DFT results

Task: estimate the HSE result for ZrW2Si6 in C222.
Answer: unit cell volume 255.8 Å³, number of formula units Z 2 and volume per atom 14.21 Å³

Q: What does r²SCAN give for cubic Pb4Ta6O19 in I23?
A: The unit cell volume (58 atoms) is 855.5 Å³.

Q: What does r²SCAN give for tetragonal TiNi6Si in P4/mmm?
A: The unit cell volume is 87.30 Å³ and the number of atoms in the cell is 8.

Q: What does HSE give for triclinic Sc4Al3InO12 in P-1?
A: The unit cell volume is 198.8 Å³, the number of formula units Z is 1 and the volume per atom is 9.940 Å³.